Simulation summary

Compound; Space group; Method; Formation energy [eV/atom]
tetragonal BaSn2O5; I-4m2, no. 119; r2SCAN meta-GGA; -2.19